| Crystal | Symmetry | Method | Result |
|---|---|---|---|
| Sr2CeI6 | C2/m | r2SCAN+rVV10 | energy above hull 60 meV/atom; cohesive energy 3.64 eV/atom; states at Fermi level 0.43 per eV per atom; unenhanced Sommerfeld coefficient 9.00 mJ/(mol K²); density 4.51 g/cm³; formation energy with spin-orbit coupling -1.740 eV/atom |
| PdTi2Si2 | P4/mbm, no. 127 | r2SCAN | energy above hull 33 meV/atom; cohesive energy 5.37 eV/atom; states at Fermi level 0.49 per eV per atom; unenhanced Sommerfeld coefficient 5.75 mJ/(mol K²); density 5.83 g/cm³ |
| CsCl-type CdCa | - | r2SCAN | energy above hull 0.0 meV/atom; cohesive energy 1.95 eV/atom; states at Fermi level 0.59 per eV per atom; unenhanced Sommerfeld coefficient 2.78 mJ/(mol K²); density 4.55 g/cm³ |
| MgNi5Al4 | P4/mmm | r2SCAN | energy above hull 4 meV/atom; cohesive energy 4.51 eV/atom; states at Fermi level 0.46 per eV per atom; unenhanced Sommerfeld coefficient 11.0 mJ/(mol K²); density 5.82 g/cm³ |
| Ti2NbCu | P4/mmm | r2SCAN | energy above hull 78 meV/atom; cohesive energy 4.93 eV/atom; states at Fermi level 1.06 per eV per atom; unenhanced Sommerfeld coefficient 9.96 mJ/(mol K²); density 6.59 g/cm³ |
| Zn15Pt2Y2 | R-3m, no. 166 | r2SCAN | energy above hull 26 meV/atom; cohesive energy 2.59 eV/atom; states at Fermi level 0.38 per eV per atom; unenhanced Sommerfeld coefficient 16.9 mJ/(mol K²); density 8.70 g/cm³; formation energy with spin-orbit coupling -0.390 eV/atom |
| CdTlRb2F6 | I4/m, no. 87 | r2SCAN | energy above hull 79 meV/atom; cohesive energy 3.49 eV/atom; states at Fermi level 0.25 per eV per atom; unenhanced Sommerfeld coefficient 5.8 mJ/(mol K²); density 5.43 g/cm³; formation energy with spin-orbit coupling -2.476 eV/atom |
| Ca2Mg5Ag5 | Pmmm | r2SCAN | energy above hull 46 meV/atom; cohesive energy 2.45 eV/atom; states at Fermi level 0.46 per eV per atom; unenhanced Sommerfeld coefficient 13.0 mJ/(mol K²); density 4.60 g/cm³ |
| Sc3ZnGa3 | C2/m | r2SCAN | energy above hull 25 meV/atom; cohesive energy 3.78 eV/atom; states at Fermi level 0.48 per eV per atom; unenhanced Sommerfeld coefficient 7.98 mJ/(mol K²); density 5.16 g/cm³ |
| Sr6Ca2Co5Fe3O24 | P1 | r2SCAN+U | energy above hull 59 meV/atom; states at Fermi level 0.11 per eV per atom; unenhanced Sommerfeld coefficient 10.4 mJ/(mol K²); density 5.36 g/cm³ |
| Ir2Rh3Nb3 | Pmmm, no. 47 | r2SCAN | energy above hull 28 meV/atom; cohesive energy 6.79 eV/atom; states at Fermi level 0.76 per eV per atom; unenhanced Sommerfeld coefficient 14.32 mJ/(mol K²); density 13.27 g/cm³; formation energy with spin-orbit coupling -0.556 eV/atom |
| Mo4Cr5 | I4/mmm | r2SCAN | energy above hull 121 meV/atom; cohesive energy 4.32 eV/atom; states at Fermi level 0.27 per eV per atom; unenhanced Sommerfeld coefficient 5.76 mJ/(mol K²); density 8.39 g/cm³ |
| PtIrZrMg | I-4m2, no. 119 | r2SCAN | energy above hull 30 meV/atom; cohesive energy 5.97 eV/atom; states at Fermi level 0.25 per eV per atom; unenhanced Sommerfeld coefficient 2.40 mJ/(mol K²); density 12.54 g/cm³; formation energy with spin-orbit coupling -0.898 eV/atom |
| AlIn5Sr | P4/mmm, no. 123 | r2SCAN | energy above hull 85 meV/atom; cohesive energy 2.69 eV/atom; states at Fermi level 0.38 per eV per atom; unenhanced Sommerfeld coefficient 6.30 mJ/(mol K²); density 6.10 g/cm³ |
| Ga5In2Mg5 | C2/m, no. 12 | r2SCAN | energy above hull 94 meV/atom; cohesive energy 2.36 eV/atom; states at Fermi level 0.34 per eV per atom; unenhanced Sommerfeld coefficient 9.7 mJ/(mol K²); density 4.82 g/cm³ |
| In2CuSe2S2 | C2, no. 5 | r2SCAN+rVV10 | energy above hull 88 meV/atom; cohesive energy 3.51 eV/atom; states at Fermi level 0.68 per eV per atom; unenhanced Sommerfeld coefficient 11.27 mJ/(mol K²); density 5.03 g/cm³ |
| RhIr3Ge4 | Pm | r2SCAN | energy above hull 0.0 meV/atom; cohesive energy 5.69 eV/atom; states at Fermi level 0.49 per eV per atom; unenhanced Sommerfeld coefficient 9.36 mJ/(mol K²); density 12.98 g/cm³; formation energy with spin-orbit coupling -0.377 eV/atom |
| TlSr4Sb3O | I4/mcm, no. 140 | r2SCAN+rVV10 | energy above hull 4 meV/atom; cohesive energy 3.82 eV/atom; states at Fermi level 0.16 per eV per atom; unenhanced Sommerfeld coefficient 3.33 mJ/(mol K²); density 5.65 g/cm³; formation energy with spin-orbit coupling -1.449 eV/atom |
| Al5Rh | I4/mcm, no. 140 | r2SCAN | energy above hull 13 meV/atom; cohesive energy 4.36 eV/atom; states at Fermi level 0.29 per eV per atom; unenhanced Sommerfeld coefficient 4.02 mJ/(mol K²); density 4.00 g/cm³ |
| Pd2Ni2TiZrHfAs4 | Pm, no. 6 | r2SCAN | energy above hull 9 meV/atom; cohesive energy 4.99 eV/atom; states at Fermi level 0.13 per eV per atom; unenhanced Sommerfeld coefficient 3.3 mJ/(mol K²); density 8.67 g/cm³; formation energy with spin-orbit coupling -0.832 eV/atom |
| Nb3Hf2Ge4 | P2_1/c, no. 14 | r2SCAN | energy above hull 0.0 meV/atom; cohesive energy 5.97 eV/atom; states at Fermi level 0.34 per eV per atom; unenhanced Sommerfeld coefficient 7.20 mJ/(mol K²); density 9.87 g/cm³; formation energy with spin-orbit coupling -0.692 eV/atom |
| SrCu2Zn2 | I4/mmm | r2SCAN | energy above hull 65 meV/atom; cohesive energy 2.63 eV/atom; states at Fermi level 0.49 per eV per atom; unenhanced Sommerfeld coefficient 5.75 mJ/(mol K²); density 6.15 g/cm³ |
| Cs3RbMn2Cl9 | P-3m1 | r2SCAN+U+rVV10 | energy above hull 34 meV/atom; states at Fermi level 0.19 per eV per atom; unenhanced Sommerfeld coefficient 6.8 mJ/(mol K²); density 3.36 g/cm³ |
| Mo3VNb | Cmcm, no. 63 | r2SCAN | energy above hull 33 meV/atom; cohesive energy 5.70 eV/atom; states at Fermi level 0.57 per eV per atom; unenhanced Sommerfeld coefficient 6.65 mJ/(mol K²); density 9.24 g/cm³ |